Within r2SCAN, Ba$_{7}$HgO$_{28}$Sr$_{6}$ (P1) is found to have a cell volume of 654.8 Å³ and a number of atoms in the cell of 42. Within HSE06, O$_{7}$S$_{2}$Zn (P1) is found to have a cell volume of 142.8 Å³, a number of formula units Z of 1 and a volume per atom of 14.28 Å³. Cu$_{4}$ZnZr (F$\bar{4}$3m) was studied in r²SCAN-L, where its cell volume equals 331.9 Å³ and its number of atoms in the cell equals 24. Within PET-OMAD-S (machine-learned potential), AuSn2 (Pbca) is found to have a cell volume of 573.2 Å³, a number of formula units Z of 8 and a volume per atom of 23.88 Å³. Within PBEsol, Nb$_{4}$Pt (C2/m) is found to have a cell volume (10 atoms) of 168.3 Å³ and a volume per atom of 16.83 Å³. AgCuSe$_{4}$SiZn (I$\bar{4}$) was studied in r2SCAN, where its cell volume equals 361.8 Å³ and its number of atoms in the cell equals 16. Within TPSS, As$_{4}$Ga$_{5}$P (Cm) is found to have a cell volume (20 atoms) of 454.5 Å³ and a volume per atom of 22.72 Å³. Hf$_{2}$O$_{8}$SiZr (Amm2) was studied in MACE-MPA-0 (machine-learned potential), where its cell volume equals 268.0 Å³, its number of formula units Z equals 2 and its volume per atom equals 11.16 Å³. Within r2SCAN, TaBi2 (C2/m) is found to have a cell volume of 303.8 Å³ and a number of formula units Z of 4. Within PBEsol, MgNb2O5 (Cmcm) is found to have a cell volume (Z = 4) of 398.1 Å³ and a volume per atom of 12.44 Å³. Within r2SCAN, rhombohedral NiFeRu₂Si₈ (#160) is found to have a cell volume (hexagonal axes) of 496.7 Å³ and a number of formula units Z of 3. Ca$_{2}$Eu$_{4}$KLa$_{5}$ (P$\bar{3}$m1) was studied in r²SCAN+rVV10, where its cell volume (Z = 1) equals 492.6 Å³.